Calculated properties

At the PBEsol level, Al₃Zr₁₀Sb₃ in P6̄2m shows a cell volume V (Z = 1) of 337.0 Å³.
According to PBEsol, Cr₂ScCuSe₆ in R3 has a unit-cell volume (hexagonal axes, Z = 3) of 576.7 Å³ and a volume per atom of 19.22 Å³.
According to RPBE, ZnCSe3 in R-3c has a conventional cell volume (hexagonal axes, Z = 6) of 682.9 Å³ and a volume per atom of 22.76 Å³.
According to r²SCAN+rVV10, CdYKTe₃ in P6₃mc has a cell volume (Z = 2) of 419.6 Å³.
According to r2SCAN, Ga₂AlN₃ in Imm2 has a cell volume (Z = 2) of 132.6 Å³.
According to MACE-MPA-0 (machine-learned potential), SnSiGe2 in Cm has a cell volume V of 202.1 Å³ and a number of formula units Z of 2.
According to PET-OMAD-S+D3(BJ) (machine-learned potential), HgMgI₄ in P2₁/m has a unit cell volume of 435.1 Å³ and a number of formula units Z of 2.
At the optB88-vdW level, γ-indium monoselenide shows a unit-cell volume (hexagonal axes) of 364.0 Å³ and a number of formula units Z of 6.
At the rev-vdW-DF2 level, Sn₂HfS₄Se₂ in P3̄m1 shows a unit cell volume (9 atoms) of 214.3 Å³ and a volume per atom of 23.81 Å³.
According to RPBE+D3, GaSe (gallium selenide) in Fm3̄m has a cell volume (Z = 4) of 167.8 Å³.
According to PBEsol, ordered Zn₀.₇₅Hg₀.₂₅S₀.₇₅Se₀.₂₅ in Amm2 has a volume of the unit cell of 343.0 Å³ and a number of atoms in the cell of 16.
According to optB88-vdW, 2H-tungsten diselenide in P6₃/mmc has a cell volume of 127.9 Å³ and a number of formula units Z of 2.
According to HSE06, Co₂₃BeO₂₄ in P1 has a unit cell volume of 558.7 Å³ and a number of atoms in the cell of 48.
At the MACE-MPA-0 (machine-learned potential) level, Hf₃C₂ in P6₃/mmc shows a volume of the conventional unit cell (Z = 2) of 152.3 Å³ and a volume per atom of 15.23 Å³.
At the r2SCAN level, Al₁₆Ni₃Zr₄ in P4/mmm shows a unit cell volume (Z = 1) of 372.6 Å³ and a volume per atom of 16.20 Å³.
At the PBEsol level, Ga₃YO₆ in R3 shows a unit cell volume (hexagonal axes) of 320.4 Å³ and a number of formula units Z of 3.